- Y3Ru4Bi (C2/m): GGA-PBEsol unit cell volume 295.8 Å³, number of formula units Z 2
- c-BN: r2SCAN meta-GGA cell volume 47.17 Å³, number of formula units Z 4
- InN: GGA-PBEsol unit-cell volume (4 atoms) 62.13 Å³
- LaAu2Hg2 (I4/mmm): HSE06 hybrid DFT conventional cell volume (10 atoms) 240.3 Å³, volume per atom 24.03 Å³
- YSc3Al3N7 (R3m): GGA-PBEsol unit-cell volume (hexagonal axes, Z = 3) 436.4 Å³
- Ag3ZnGa2 (Pmmn): r2SCAN meta-GGA unit cell volume (12 atoms) 198.2 Å³, volume per atom 16.52 Å³
- Ta2NbIr (P4/mmm): HSE06 hybrid DFT volume of the conventional unit cell (4 atoms) 66.76 Å³
- Li2AgAs (P63/mmc): r²SCAN+rVV10 volume of the conventional unit cell 134.1 Å³, number of formula units Z 2
- chalcopyrite ZnGeAs2 (I-42d): HSE06 hybrid DFT unit cell volume (16 atoms) 364.4 Å³
- B11 ZrAg (P4/nmm): r2SCAN meta-GGA cell volume 80.00 Å³, number of formula units Z 2
- TaSiC2 (P63mc): GGA-PBEsol unit cell volume (Z = 2) 97.16 Å³, volume per atom 12.14 Å³
- Ba3Rh(CN)3 (P63/m): r2SCAN meta-GGA volume of the unit cell (20 atoms) 432.8 Å³
- zinc-blende InP (F-43m): GFN1-xTB (tight binding) unit cell volume (Z = 4) 213.3 Å³
- TaW2Mo (F-43m): r2SCAN meta-GGA cell volume V 260.7 Å³, number of atoms in the cell 16
- Fe2CoAl (Immm): r2SCAN meta-GGA cell volume V (8 atoms) 94.88 Å³
- CdZn6Te7 (R3m): Stillinger-Weber (force field) cell volume V (hexagonal axes) 1224 Å³, number of atoms in the cell 42
- BaV2O6 (C222): DFT-LDA volume of the conventional unit cell 801.4 Å³, number of formula units Z 6
- Hf6GaPb (Fm-3m): r2SCAN meta-GGA volume of the conventional unit cell 672.6 Å³, number of formula units Z 4, volume per atom 21.02 Å³
- Pm5Ni2 (C2/c): r2SCAN meta-GGA conventional cell volume 757.1 Å³, number of atoms in the cell 28
- NaMn2NS (P4mm): r2SCAN meta-GGA volume of the conventional unit cell 84.85 Å³, number of atoms in the cell 5
- La2IrGa3 (Cm): r2SCAN meta-GGA conventional cell volume 270.1 Å³, number of formula units Z 2
- A7 Sb: vdW-DF-cx volume of the unit cell (hexagonal axes, 6 atoms) 186.5 Å³
- MgGaAlTe4 (I-4): r2SCAN meta-GGA cell volume (14 atoms) 458.6 Å³, volume per atom 32.76 Å³
- Mg2In2Se5 (P-3m1): DFT-LDA volume of the conventional unit cell 224.6 Å³, number of atoms in the cell 9
- TbOsGa3 (Pm-3m): GGA-PBE cell volume (15 atoms) 268.1 Å³
- Cs2MnF6 (Fm-3m): r2SCAN meta-GGA cell volume V (36 atoms) 711.8 Å³
- Cd4SeTe3 (P-4m2): GGA-PBE unit cell volume 274.1 Å³, number of formula units Z 1, volume per atom 34.26 Å³
- Hg3ZnS4 (Cm): HSE06 hybrid DFT unit cell volume 389.2 Å³, number of formula units Z 2, volume per atom 24.32 Å³
- VB (Pnma): GGA-PBEsol unit cell volume 71.14 Å³, number of atoms in the cell 8, volume per atom 8.893 Å³
- LaCu3 (Cmcm): r2SCAN meta-GGA unit-cell volume (16 atoms) 281.1 Å³
- Mg2YNi2 (I4/mmm): DFT-LDA unit cell volume (Z = 2) 171.5 Å³, volume per atom 17.15 Å³
- ScYAlN3 (P3m1): GGA-PBE cell volume V (Z = 1) 69.46 Å³, volume per atom 11.58 Å³